{"formula": "elpasolite cesium sodium yttrium fluoride", "xc": "PBEsol", "shear modulus (VRH average) [GPa]": 19.86, "VRH-averaged elastic modulus E [GPa]": 50.45, "second-order elastic constant C11 [GPa]": 63.39, "second-order elastic constant C12 [GPa]": 23.22, "second-order elastic constant C44 [GPa]": 19.71}